cubic ZrOSe (P213, No. 198); r²SCAN+SOC; valence split off energy: 0.37 eV; valence spin splitting: 0.00 meV; conduction spin splitting: 31 meV
monoclinic K6BrCl5 (C2/m, No. 12); r²SCAN+SOC; valence split off energy: 0.30 eV; valence spin splitting: 0.00 meV; valence spin splitting coefficient α: 0.00 eV Å; conduction spin splitting: 0.00 meV; conduction spin splitting coefficient α: 0.00 eV Å
antifluorite Be2C; r²SCAN+SOC; valence split off energy: 0.009 eV; valence spin splitting: 0.00 meV; valence spin splitting coefficient α: 0.00 eV Å; conduction spin splitting: 0.00 meV; conduction spin splitting coefficient α: 0.00 eV Å
orthorhombic LuSeI (Pmmn, No. 59); r²SCAN+SOC; valence split off energy: 0.73 eV; valence spin splitting: 0.00 meV; valence spin splitting coefficient α: 0.00 eV Å; conduction spin splitting: 0.00 meV; conduction spin splitting coefficient α: 0.00 eV Å
antiperovskite Ca3SbN; r²SCAN+SOC; valence split off energy: 0.29 eV; valence spin splitting: 0.00 meV; valence spin splitting coefficient α: 0.00 eV Å; conduction spin splitting: 0.00 meV; conduction spin splitting coefficient α: 0.00 eV Å
tetragonal LiAgGa2Te4 (I-4, No. 82); r²SCAN+SOC; valence split off energy: 0.73 eV; valence spin splitting: 7 meV; valence spin splitting coefficient α: 0.26 eV Å; conduction spin splitting: 0.00 meV
PdSi64 (P-43m); r²SCAN+SOC; valence split off energy: 0.041 eV; valence spin splitting: 0.00 meV; conduction spin splitting: 0.00 meV
tetragonal Al2GeTe (I-42d, No. 122); r²SCAN+SOC; valence split off energy: 0.45 eV; valence spin splitting: 0.00 meV; conduction spin splitting: 0.00 meV